Within PBEsol+DMFT, the (111) Ni$_6$Sc$_2$B surface (Fm-3m, cubic) (8.6 Å thick film) is found to have a Sommerfeld parameter γ of 13.185 mJ/(mol K²). Within DFT-r2SCAN, AuY$_7$S$_5$ (Cmcm, orthorhombic) is found to have an energy above the convex hull of 2 meV per atom, a cohesive energy of 5.54 eV atom⁻¹, a N(E$_F$) of 0.50 per eV per atom, a bare electronic specific heat coefficient γ of 15.2 mJ/(mol K²), a ρ$_{calc}$ of 5.50 g/cm^3 and a formation energy per atom including spin-orbit coupling of -1.930 eV atom⁻¹. Ag$_2$EuBaAs$_2$ (P-3m1, trigonal) was studied in r2SCAN+rVV10, where its energy above the convex hull equals 0.0 meV per atom, its cohesive energy equals 3.78 eV atom⁻¹, its N(E$_F$) equals 0.08 per eV per atom, its bare electronic specific heat coefficient γ equals 1.08 mJ/(mol K²) and its ρ$_{calc}$ equals 7.20 g/cm^3. ZnCa$_5$O$_6$ (C2/m, monoclinic) was studied in r2SCAN+rVV10, harmonic, where its ratio of the frequencies just above and just below the lowest phonon gap in r2SCAN (1 for a gapless spectrum) equals 1, its vibrational zero-point energy at the r²SCAN level equals 53.9 meV per atom and its vibrational contribution to the entropy at 298 K using the r²SCAN functional equals 259 J/(mol K). Within DFT-r2SCAN, Au4ZnSn (#10) is found to have an energy above the convex hull of 75 meV per atom, a cohesive energy of 3.14 eV atom⁻¹, a N(E$_F$) of 0.28 per eV per atom, a bare electronic specific heat coefficient γ of 3.96 mJ/(mol K²), a ρ$_{calc}$ of 14.64 g/cm^3 and a formation energy per atom including spin-orbit coupling of -0.065 eV atom⁻¹. Within DFT-r2SCAN, AgPt$_2$Mg$_3$ (P4/mmm, tetragonal) is found to have an energy above the convex hull of 17 meV per atom, a cohesive energy of 3.90 eV atom⁻¹, a N(E$_F$) of 0.26 per eV per atom, a bare electronic specific heat coefficient γ of 3.66 mJ/(mol K²), a ρ$_{calc}$ of 9.68 g/cm^3 and a formation energy per atom including spin-orbit coupling of -0.649 eV atom⁻¹. Within PBEsol+DMFT, ZrTi2Al4 (I4/mmm) is found to have a Sommerfeld parameter γ of 14.420 mJ/(mol K²). Ga$_4$PtRh (I4$_1$/amd, tetragonal) was studied in DFT-r2SCAN, where its energy above the convex hull equals 52 meV per atom, its cohesive energy equals 4.30 eV atom⁻¹, its N(E$_F$) equals 0.39 per eV per atom, its bare electronic specific heat coefficient γ equals 5.58 mJ/(mol K²), its ρ$_{calc}$ equals 9.37 g/cm^3 and its formation energy per atom including spin-orbit coupling equals -0.544 eV atom⁻¹. Within PBEsol+DMFT, MoGeSi (Imm2, orthorhombic) (using the TiGeSi cell parameters) is found to have a Sommerfeld parameter γ of 2.817 mJ/(mol K²). Within DFT-r2SCAN, melt-quenched amorphous Ta$_{66}$N$_{34}$ (remark: a learned potential made the glass; some cells are partly ordered) is found to have a N(E$_F$) of 0.41 per eV per atom and a Sommerfeld parameter γ without mass enhancement of 1.17 ×10⁻⁴ k_B/K per atom. MgWO4 (C2/c) was studied in r2SCAN+rVV10, where its heat capacity C$_v$ at 50 K equals 15.6 J/(mol K), its heat capacity C$_v$ at 100 K equals 42.0 J/(mol K), its heat capacity C$_v$ at 200 K equals 84.0 J/(mol K), its heat capacity C$_v$ at 298 K equals 107.4 J/(mol K), its heat capacity C$_v$ at 600 K equals 135.0 J/(mol K) and its heat capacity C$_v$ at 1000 K equals 144.0 J/(mol K). As measured, MgWO4 (P2/c) has a heat capacity of 26.14 cal/(mol K) (298 K). Within DFT-r2SCAN, Sr2ZnGa (P21/m) is found to have an energy above the convex hull of 19 meV per atom, a cohesive energy of 2.31 eV atom⁻¹, a N(E$_F$) of 0.59 per eV per atom, a bare electronic specific heat coefficient γ of 5.52 mJ/(mol K²) and a ρ$_{calc}$ of 4.15 g/cm^3. Within DFT-r2SCAN, Ba2LaPaO6 (P21/c) is found to have a heat capacity C$_v$ at 50 K of 63 J/(mol K), a heat capacity C$_v$ at 100 K of 128 J/(mol K), a heat capacity C$_v$ at 200 K of 193 J/(mol K), a heat capacity C$_v$ at 298 K of 218 J/(mol K), a heat capacity C$_v$ at 600 K of 240 J/(mol K) and a heat capacity C$_v$ at 1000 K of 246 J/(mol K). Within DFT-r2SCAN, InCu$_2$Pd$_6$ (C2/m, monoclinic) is found to have an energy above the convex hull of 43 meV per atom, a cohesive energy of 4.11 eV atom⁻¹, a N(E$_F$) of 0.56 per eV per atom, a bare electronic specific heat coefficient γ of 11.97 mJ/(mol K²) and a ρ$_{calc}$ of 11.04 g/cm^3. Within PBEsol+DMFT, WTi$_2$Ge$_2$Si$_4$ (C222, orthorhombic) is found to have a Sommerfeld parameter γ of 6.237 mJ/(mol K²). Within DFT-r2SCAN, Ir2Sn3 (P63/mmc) is found to have an energy above the convex hull of 21 meV per atom, a cohesive energy of 5.07 eV atom⁻¹, a N(E$_F$) of 0.32 per eV per atom, a bare electronic specific heat coefficient γ of 3.75 mJ/(mol K²), a ρ$_{calc}$ of 11.92 g/cm^3 and a formation energy per atom including spin-orbit coupling of -0.242 eV atom⁻¹.